r²SCAN+U gives Pt₃MgO₆ in No. 65 a net magnetic moment of 0.00 μB/atom.

r²SCAN+U gives TaWO5 in C2/c a shear modulus of 106 GPa and a Young's modulus of 275 GPa.

DFT-HSE06 predicts that Zr₄CON₂ in No. 10 has a calculated band gap of 0.00 eV.

PET-OMat-S (machine-learned potential) gives V₂Ta₂N₃ in No. 69 a volume of 10.9 Å³/atom.

r²SCAN+D3(BJ) gives Cu₂AgCa₂ in No. 15 a volume of 20.6 Å³/atom.

DFT-r2SCAN predicts that Ni₂Zr₃Sc in No. 26 has a mean Bader charge (Sc) of 1.44 e, a mean Bader charge (Zr) of 0.85 e and a mean Bader charge (Ni) of -2.00 e.

r²SCAN+rVV10 gives Mg3ZnS4 in Pmn21 (temperature: 300) a lattice thermal conductivity in its best direction at 300 K by the Boltzmann equation in r2SCAN of 14.43 W/(m K), a mean lattice thermal conductivity with one isotope of each element at 300 K by the Boltzmann equation in r2SCAN of 14.25 W/(m K), a share of the heat-carrying phonons' scattering that is by four-phonon collisions at 300 K by the Boltzmann equation in r2SCAN of 9.7 %, a free path beyond which half of the heat is carried at 300 K by the Boltzmann equation in r2SCAN of 89.9 nm, a lattice thermal conductivity along a at 300 K by the Boltzmann equation in r2SCAN of 14.43 W/(m K) and a lattice thermal conductivity along b at 300 K by the Boltzmann equation in r2SCAN of 12.06 W/(m K).

DFT-r2SCAN gives CuLuS₂ in No. 156 an energy above hull of 0.0 meV/atom, a cohesive energy of 5.09 eV/atom and a density of 6.49 g/cm³.

DFT-HSE06 gives InNa₃Cl₆ in No. 146 a calculated widest gap near the Fermi level of 5.126 eV and a calculated gap between filled and empty levels of 5.126 eV.

DFT-r2SCAN predicts that Pd₄La₂GeP₃ in No. 99 has a bulk modulus of 127 GPa.

DFT-r2SCAN gives KSbP₂O₈ in No. 148 a r2SCAN gap without the coupling of 4.08 eV.

DFT-r2SCAN gives CrSrNaH₆ in No. 216 an electron density of states mass of 2.7 m_e, an effective density of conduction states at 300 K of 1.1e+20 per cm³, a distance to the next conduction band of its spin of 0.39 eV, a hole density of states mass of 32 m_e, an effective density of valence states at 300 K of 4.6e+21 per cm³ and a distance to the next valence band of its spin of 0.00 eV.

r²SCAN with spin–orbit coupling predicts that electrons in Y2O2(O2) in C2/m has a highest power factor over relaxation time (300 K) of 23 ×10¹⁰ W/(m K² s), a highest power factor over relaxation time (600 K) of 44 ×10¹⁰ W/(m K² s) and a highest power factor over relaxation time (900 K) of 50 ×10¹⁰ W/(m K² s).

r²SCAN+rVV10 predicts that Sr₃Te₂S in No. 164 has a mean electron effective mass of 0.38 m_e.

DFT-r2SCAN predicts that Ba4LuRe2O12 in R-3m has a states at the Fermi level of 0.27 per eV per atom.

r²SCAN+rVV10 predicts that 3R-ZrCl₂ in No. 160 has a field gradient Vzz (Zr) of 2.41 ×10²¹ V/m², a field gradient's asymmetry (Zr) of 0.00, a quadrupole coupling size (Zr) of 10.3 MHz and a highest NQR line (Zr) of 3.08 MHz.

DFT-r2SCAN predicts that Eu8In3 in P-1 has a shear modulus of 13.9 GPa, a Young's modulus of 34.8 GPa, a Poisson ratio of 0.25, a density of 6.71 g/cm³, a hydrostatic bulk modulus of 23.4 GPa and a universal anisotropy index of 0.54.

DFT-r2SCAN gives PrCe₅N₆ in No. 12 a states at the Fermi level of 0.88 per eV per atom.

r²SCAN+rVV10 with HSE06 band edges gives Mg on Al's site in Sr2TbAlSe5 in Cmc21 a unpaired electrons (charge +1) of 0.00, a unpaired electrons (charge 0) of 1 and a unpaired electrons (charge -1) of 0.00.

MS-B86bl gives YPt in Pm-3m a density of states within about 0.2 eV of the Fermi level of 0.506 states/eV per atom, a mean Fermi velocity of 8.694 10⁵ m/s, a Drude plasma energy (mean over directions) of 7.024 eV and a resistivity times mean free path, ρλ (mean over directions) of 8.839 10⁻¹⁶ Ω m².

DFT-r2SCAN gives Nb₃BiO₉ in No. 11 an elastic constant (C11) of 239 GPa, an elastic constant (C12) of 49.5 GPa, an elastic constant (C13) of 103 GPa, an elastic constant (C22) of 295 GPa, an elastic constant (C23) of 22.9 GPa and an elastic constant (C33) of 189 GPa.

r²SCAN with HSE06 band edges gives Ag vacancy in Ag2HgGeS4 in I-42m (in the growth that favours it most) (remark: further charges may be stable) a formation energy with Fermi level at valence band top (charge +1) of 0.79 eV and a formation energy with Fermi level at valence band top (charge -1) of 1.00 eV.

DFT-PBEsol predicts that Al₃N₂As in No. 156 has a volume of 13.6 Å³/atom.

r²SCAN+rVV10 predicts that Mg₃LaAs₃ in No. 148 has a field gradient Vzz (La) of -1.51 ×10²¹ V/m², a field gradient's asymmetry (La) of 0.00, a quadrupole coupling size (La) of 7.53 MHz, a highest NQR line (La) of 1.61 MHz, a field gradient Vzz (Mg) of -0.59 ×10²¹ V/m² and a field gradient's asymmetry (Mg) of 0.58.